V5Ge3 (space group P63/mcm) (-1.5% biaxial strain in the (0001) plane) was studied in PBEsol+DMFT, where its Sommerfeld coefficient γ equals 30.080 mJ/(mol K²).